First-principles data

When BaCuSi$_{2}$ (space group #166) is calculated with r²SCAN, the unit cell volume (hexagonal axes, 12 atoms) is 257.4 Å³.

We ran PET-OMat-S (machine-learned potential) on Y$_{6}$P$_{2}$SbAs$_{3}$ (space group #8) and found that its unit cell volume (Z = 2) is 596.9 Å³.

When wurtzite BP (space group #186) is calculated with GGA-PBE, the unit cell volume is 46.98 Å³ and the number of atoms in the cell is 4.

We ran LDA on zinc-blende AlAs (space group F-43m) and found that its unit cell volume (Z = 4) is 179.1 Å³.

We ran r²SCAN+rVV10 on Rb$_{3}$BP$_{2}$ (space group #136) and found that its unit cell volume is 415.4 Å³ and its number of atoms in the cell is 12.

When LiCu$_{5}$Nb$_{2}$S$_{8}$ (space group #119) is calculated with r²SCAN, the unit cell volume (Z = 2) is 684.2 Å³.

We ran optB86b-vdW on Rb2TeI6 (space group Fm-3m) and found that its unit cell volume is 1548 Å³ and its number of formula units Z is 4.

When Cd3AlGa2Sb3Te3 (space group Cm) is calculated with r²SCAN, the unit cell volume is 765.5 Å³, the number of atoms in the cell is 24 and the volume per atom is 31.90 Å³.

We ran GGA-PBEsol on TiSb (space group #198) and found that its unit cell volume is 152.4 Å³ and its number of formula units Z is 4.

We ran r²SCAN on Ga$_{6}$As$_{5}$Sb (space group #156) and found that its unit cell volume is 284.9 Å³, its number of atoms in the cell is 12 and its volume per atom is 23.74 Å³.

We ran r²SCAN on Sc$_{3}$Fe$_{2}$Ge$_{7}$ (space group #65) and found that its unit cell volume (Z = 2) is 408.2 Å³.

We ran HSEsol on Ag16Mg7SnGe8Se32 (space group P-4) and found that its unit cell volume is 1626 Å³, its number of atoms in the cell is 64 and its volume per atom is 25.41 Å³.